## Mg2Cd2TeSe3 (space group C2)
r²SCAN and r²SCAN+rVV10 results
high-frequency relative permittivity: 5.41
phonon contribution to the static permittivity: 2.86
index of refraction (n): 2.33
birefringence: 0.005
electronic zero-frequency reflectivity R(0): 0.159
clamped-ion polarisability: 32.7 Å³ per formula unit

## MnBr2Cl2 (space group C2/c)
r²SCAN+U+rVV10 shifted to the HSE06 gap results
high-frequency relative permittivity: 24.1
long-wavelength Δn: 6.269
Δn at 589 nm: 2.534
energy at which direct absorption first reaches 1 per micrometre: 0.99 eV
calculated absorption onset relative to the band gap: 0.03 eV

## Sr2Ta2O7 (space group C2/m)
HSE06 results
high-frequency relative permittivity: 2.96
index of refraction (n): 1.72
birefringence: 0.068
electronic zero-frequency reflectivity R(0): 0.070
clamped-ion polarisability: 18.5 Å³ per formula unit

## 2H-AgInO2 (space group P63/mmc)
r2SCAN results
high-frequency relative permittivity: 5.08
phonon contribution to the static permittivity: 3.39
index of refraction (n): 2.25
birefringence: 0.073
electronic zero-frequency reflectivity R(0): 0.149
clamped-ion polarisability: 8.12 Å³ per formula unit

## In3AlO6 (indium aluminum oxide) (space group R-3)
r2SCAN results
high-frequency relative permittivity: 4.00
phonon contribution to the static permittivity: 6.72
index of refraction (n): 2.00
birefringence: 0.025
electronic zero-frequency reflectivity R(0): 0.111
clamped-ion polarisability: 14.1 Å³ per formula unit

## Ba3HfS5 (barium hafnium sulfide) (space group I4/mcm)
r²SCAN and r²SCAN+rVV10 results
remark: has imaginary modes
high-frequency relative permittivity: 5.15
index of refraction (n): 2.27
birefringence: 0.033
electronic zero-frequency reflectivity R(0): 0.151
clamped-ion polarisability: 35.4 Å³ per formula unit
highest infrared-active longitudinal optical mode frequency: 429 cm-1

## K3Sn(HF2)F6 (space group C2/c)
HSE06 results
high-frequency relative permittivity: 1.87
index of refraction (n): 1.37
birefringence: 0.018
electronic zero-frequency reflectivity R(0): 0.024
clamped-ion polarisability: 11.2 Å³ per formula unit

## Cs2TiF6 (cesium hexafluorotitanate(IV)) (space group P-3m1)
r2SCAN results
high-frequency relative permittivity: 2.36
phonon contribution to the static permittivity: 4.73
index of refraction (n): 1.54
birefringence: 0.029
electronic zero-frequency reflectivity R(0): 0.045
clamped-ion polarisability: 12.4 Å³ per formula unit

## CdPtF6 (space group R-3)
HSE06 results
high-frequency relative permittivity: 2.64
index of refraction (n): 1.63
birefringence: 0.035
electronic zero-frequency reflectivity R(0): 0.057
clamped-ion polarisability: 9.32 Å³ per formula unit

## scheelite lutetium orthoniobate (space group I4_1/a)
r2SCAN results
high-frequency relative permittivity: 4.59
phonon contribution to the static permittivity: 15.8
index of refraction (n): 2.14
birefringence: 0.078
electronic zero-frequency reflectivity R(0): 0.132
clamped-ion polarisability: 9.27 Å³ per formula unit

## KCuCrF6 (potassium copper chromium fluoride) (space group P2_1/c)
r²SCAN+U and HSE06 results
high-frequency relative permittivity: 2.26
phonon contribution to the static permittivity: 5.61
index of refraction (n): 1.50
birefringence: 0.026
electronic zero-frequency reflectivity R(0): 0.041
clamped-ion polarisability: 8.56 Å³ per formula unit

## SrAs2O4 (space group C2/m)
r²SCAN and r²SCAN+rVV10 results
remark: has imaginary modes
high-frequency relative permittivity: 3.52
index of refraction (n): 1.88
birefringence: 0.383
electronic zero-frequency reflectivity R(0): 0.093
clamped-ion polarisability: 13.0 Å³ per formula unit
highest infrared-active longitudinal optical mode frequency: 820 cm-1

## Sr5CaSe6 (space group C2/m)
r²SCAN and r²SCAN+rVV10 results
high-frequency relative permittivity: 4.78
phonon contribution to the static permittivity: 5.64
index of refraction (n): 2.19
birefringence: 0.000
electronic zero-frequency reflectivity R(0): 0.139
clamped-ion polarisability: 47.4 Å³ per formula unit

## Sr2Sb2O7 (strontium pyroantimonate) (space group Imma)
HSE06 results
high-frequency relative permittivity: 3.53
index of refraction (n): 1.88
birefringence: 0.015
electronic zero-frequency reflectivity R(0): 0.093
clamped-ion polarisability: 16.4 Å³ per formula unit

## NiCr2O4 (nickel(II) chromite) (space group I4_1/amd)
HSE06 results
high-frequency relative permittivity: 4.69
index of refraction (n): 2.16
birefringence: 0.017
electronic zero-frequency reflectivity R(0): 0.135
clamped-ion polarisability: 9.51 Å³ per formula unit

## hexagonal digallium trisulfide
r2SCAN results
high-frequency relative permittivity: 5.47
phonon contribution to the static permittivity: 3.82
index of refraction (n): 2.34
birefringence: 0.031
electronic zero-frequency reflectivity R(0): 0.161
clamped-ion polarisability: 15.7 Å³ per formula unit
measured: Ga2S3 (β, monoclinic, Cc): size of the birefringence = 0.0239 (single crystal); Ga2S3 (γ, F-43m): electronic permittivity = 5.8 (298 K, infrared reflectivity)